DFT results

## Ta$_3$Mn$_4$Al [P4/mmm, No. 123]
r²SCAN results
Ta 5d electron count per atom (filled states): 4.0
occupied Ta 5d band center relative to the Fermi level: -2.82 eV
Mn 3d electron count per atom (filled states): 5.8
occupied Mn 3d band center relative to the Fermi level: -2.41 eV
Al 3p electron count per atom (filled states): 2.6
occupied Al 3p band center relative to the Fermi level: -3.57 eV

## TiNbIr$_2$SiGe [P3m1, No. 156], 1 + 1 superlattice
r²SCAN results
remark: doubtful: the cells may differ in a second way, such as a distortion that only some of them made, so their differences needn't come from the stated change
formation energy from the elements: -0.77 eV/atom

## SrCu$_2$ [P6/mmm, No. 191]
r²SCAN results
ε$_2$ at 3 eV excluding the intraband (Drude) term: 7.7
ε$_2$ at 5 eV excluding the intraband (Drude) term: 2.9

## Ti$_2$MoPd [Fm$\bar{3}$m, No. 225]
r²SCAN results
reflectance at 450 nm: 65 %
reflectance at 550 nm: 59 %
reflectance at 633 nm: 56 %
reflectance at 650 nm: 57 %

## CdBeS$_2$ [Pmc2$_1$, No. 26]
r²SCAN results
remark: signs depend on the cell's orientation
r33 Pockels coefficient: -1.89 pm/V
r23 Pockels coefficient: 1.42 pm/V
r42 Pockels coefficient: 1.03 pm/V
r51 Pockels coefficient: 0.62 pm/V
r13 Pockels coefficient: 0.13 pm/V

## Fe$_7$Al [I4/mmm, No. 139]
r²SCAN results
V/N: 11.9 Å³/atom

## α-quartz GeO$_2$, Hf-vacancy pair (HfGe–VGe)
PBE0 results
remark: the host may rearrange around Hf_Ge–v_Ge(+2); the host may rearrange around Hf_Ge–v_Ge(+1); a lower state of Hf_Ge–v_Ge(+2) may be missing
E(+1/+2) - E$_{VBM}$: 0.72 eV

## MnTa$_2$Se$_4$ [C2/m, No. 12]
r²SCAN results
density of states at the Fermi level with spin-orbit coupling: 0.27 per eV per atom

## Mn$_2$Fe$_5$Co [P3m1, No. 156]
SevenNet-l3i5 (machine-learned potential) results
shear modulus (VRH average): 105.5 GPa
modulus of elasticity (Hill average): 272.8 GPa
second-order elastic constant C$_{11}$: 382.8 GPa
second-order elastic constant C$_{12}$: 206.8 GPa
second-order elastic constant C$_{13}$: 87.92 GPa
second-order elastic constant C$_{33}$: 448.2 GPa

## BaNi$_3$Si$_2$ [P6$_3$/mmc, No. 194]
r²SCAN results
N(E$_F$): 0.59 per eV per atom

## La$_2$AgZn$_7$ [P$\bar{4}$m2, No. 115]
r²SCAN results
reflectance at 450 nm: 61 %
reflectance at 550 nm: 59 %
reflectance at 633 nm: 65 %
reflectance at 650 nm: 66 %

## Y$_2$MgC [P6$_3$/mmc, No. 194]
r²SCAN results
ε$_2$ at 0.5 eV excluding the intraband (Drude) term: 62
ε$_2$ at 0.75 eV excluding the intraband (Drude) term: 63
ε$_2$ at 1 eV excluding the intraband (Drude) term: 27
ε$_2$ at 1.25 eV excluding the intraband (Drude) term: 14
ε$_2$ at 1.5 eV excluding the intraband (Drude) term: 12
ε$_2$ at 2 eV excluding the intraband (Drude) term: 12

## Lu$_4$CS$_2$ [Cmmm, No. 65]
optB88-vdW results
electronic density of states near the Fermi level (within about 0.2 eV): 0.424 states/eV per atom

## Ni4AgZn5 [P4/mmm]
r²SCAN results
ε$_2$ at 3 eV excluding the intraband (Drude) term: 8.2
ε$_2$ at 5 eV excluding the intraband (Drude) term: 7.0

## Zr$_4$CoAl [I422, No. 97]
r²SCAN results
electric field gradient V$_{zz}$ at Zr: -8.09 ×10²¹ V/m²
η$_Q$(Zr): 0.82
unsigned quadrupole coupling constant (QCC) of Zr: 34.4 MHz
position of the highest-frequency peak in the zirconium NQR spectrum: 9.38 MHz
electric field gradient V$_{zz}$ at Co: -0.29 ×10²¹ V/m²
η$_Q$(Co): 0.00

## RbNdSe2 [R-3m]
r²SCAN+rVV10 results
remark: 4f levels left out
E_above_hull: 0.0 meV/atom
mass density: 5.00 g/cm3